{"compound": "Hg2CdSe3", "space_group": "No. 9", "method": "r2SCAN+rVV10", "cell volume per atom [Å³ per atom]": 28.8}
{"compound": "NaCd2GaTe4", "space_group": "No. 31", "method": "DFT (r2SCAN)", "density ρ [g/cm³]": 4.92, "energy relative to the most stable decomposition products [meV per atom]": 16, "cohesive energy Ec [eV atom⁻¹]": 2.52}
{"compound": "AlSb2S4Br", "space_group": "No. 12", "method": "r2SCAN+rVV10", "Al 3p PDOS per atom integrated over occupied states": 1.7, "Sb 5s PDOS per atom integrated over occupied states": 1.9, "centre of gravity of the occupied Sb 5s states with respect to the top of the valence band [eV]": -8.15, "Sb 5p PDOS per atom integrated over occupied states": 2.3, "S 3p PDOS per atom integrated over occupied states": 4.6, "centre of gravity of the occupied S 3p states with respect to the top of the valence band [eV]": -3.14}
{"compound": "C18H12P4", "space_group": "No. 2", "system": "P = 1 GPa", "method": "HLE17", "effective mass of electrons [mₑ]": 1.14}